* Rb2PoSe4 (C2/m): r²SCAN+rVV10 shifted to the HSE06 gap refractive index at long wavelengths 2.67, electronic permittivity 7.15, refractive index at 589 nm 3.29, birefringence at long wavelengths 0.394, birefringence at 589 nm 0.250, onset of direct absorption at 1 per μm 1.89 eV
* Cu3Mo2O8(OH)2 (P-1): r²SCAN+U magnetisation 0.17 T
* Zr6SnTe (Pm-3): DFT-r2SCAN electrons per atom (filled shells, Te 5s) 1.6, band centre from the Fermi level (filled shells, Te 5s) -12.97 eV, electrons per atom (filled shells, Te 5p) 4.2, band centre from the Fermi level (filled shells, Te 5p) -5.05 eV
* Cs3Ce3PuSe8 (R-3m): r²SCAN+rVV10 spin polarisation of current 100 %
* CaC2-type barium peroxide: DFT (LDA) mean electronic relative permittivity 3.629, long-wavelength refractive index (mean over directions) 1.905, birefringence (extraordinary less ordinary index) 0.058; vs lab value: refractive index = 1.775 (at 589 nm, middle principal value)
* CaNi4Ge (Cmmm): DFT-r2SCAN resistivity times mean free path along worst axis 17.2 ×10⁻¹⁶ Ω m²
* NaZn2GaS4 (I-42m): DFT-r2SCAN mean electron effective mass 0.23 m_e
* Mg2ScNbN4 (P2/m): r²SCAN + spin-orbit coupling (remark: The undoped crystal's own electrons and holes change the coefficient by 10 μV/K or more up to 10¹⁸ per cm³ at 600 K and up to 10¹⁹ at 900 K, and the second set's often at heavier doping and lower temperature too. Those values, of which some even have their sign reversed, hang on the gap, and on giving electrons and holes the same relaxation time. r2SCAN usually makes a gap too narrow. HSE06 gives these bands a gap of 1.08 eV) undoped Seebeck coefficient (third, 300 K) -33 μV/K, undoped Seebeck coefficient (third, 600 K) 235 μV/K, undoped Seebeck coefficient (third, 900 K) 261 μV/K
* RbTlMnBr6 (P-31c): r²SCAN+U+rVV10 mean spins with what they induce (Mn) 3 μB
* cubic InAs(100) on cubic MgSe(100): r²SCAN+rVV10 with HSE06 band edges valence offset (film less substrate) 1.28 eV, conduction offset (film less substrate) -0.97 eV
* KMnTc2O8 (P-3m1): DFT-r2SCAN plasma frequency 0.99 eV, rms Fermi velocity 1.24 ×10⁵ m/s, resistivity times mean free path 67.7 ×10⁻¹⁶ Ω m², lowest plasma frequency 0.39 eV, highest plasma frequency 1.18 eV, resistivity times mean free path along best axis 48.6 ×10⁻¹⁶ Ω m²
* MgIn2 (P2/m): DFT-r2SCAN formation energy -0.09 eV/atom
* La2Ru2Al (C2/c): DFT-r2SCAN elastic constant (C11) 140 GPa, elastic constant (C12) 59.8 GPa, elastic constant (C13) 82.9 GPa, elastic constant (C22) 85.4 GPa, elastic constant (C23) 73.9 GPa, elastic constant (C33) 164 GPa
* AgGaSiS4 (I-4), Ho dopant on an Ag site, optimal growth conditions for forming the defect: r²SCAN with HSE06 band edges formation energy with Fermi level at valence band top (charge +2) -1.43 eV, formation energy with Fermi level at valence band top (charge +1) 0.97 eV, formation energy with Fermi level at valence band top (charge 0) 2.88 eV, formation energy with Fermi level at valence band top (charge -1) 6.25 eV, formation energy with Fermi level at valence band top (charge -2) 9.36 eV
* RbBaMnS4 (P21/m): r²SCAN+rVV10 magnetisation 0.12 T
* Nb3Pd2 (I4/mmm): DFT-r2SCAN plasma frequency 5.74 eV, rms Fermi velocity 5.12 ×10⁵ m/s, resistivity times mean free path 8.24 ×10⁻¹⁶ Ω m², lowest plasma frequency 5.06 eV, highest plasma frequency 6.05 eV, resistivity times mean free path along best axis 7.03 ×10⁻¹⁶ Ω m²
* siderite (iron carbonate): AM05 bulk modulus 117 GPa; vs lab value: bulk modulus = 120 GPa (siderite, 298 K)
* K2FeGe3Se8 (P21): HSE06+D3 (remark: D3 may have made this false) net magnetic moment 0.00 μB/atom
* AlB3SbAs3 (Pm): DFT-HSE06 theoretical band gap 1.12 eV
* Pm-3m MgAu(111) on Pa-3 RuS2(100): r²SCAN+rVV10 (remark: this method failed a lab check: work of separation) work of separation 1.40 J/m²
* Gd2Co17 (R-3m): DFT-r2SCAN absorption of a small sphere in water (400 to 700 nm) 12 μm²/μm³, absorption of a small sphere in water (700 to 1350 nm) 4.5 μm²/μm³
* InAsP (37.5% P)/InP on a (001) InP substrate: HSE06 + spin-orbit coupling electron barrier from the first layer into the second 0.294 eV, hole barrier from the first layer into the second 0.394 eV, theoretical first layer's gap 0.697 eV, theoretical second layer's gap 1.384 eV
* AgCuIn2Bi2 (F222), neutral Ag vacancy defect, supercell of 36 atoms: r²SCAN+rVV10 density of states within about 0.4 eV of the Fermi level 0.386 states/eV per atom
* Fe7Co3Al10 (P4/mmm): DFT-r2SCAN largest atomic moment 2.19 μB, magnetisation 0.00 T, size of the spin polarisation at Fermi level 0.00 %, lead of parallel spins over the best other order -58 meV per magnetic atom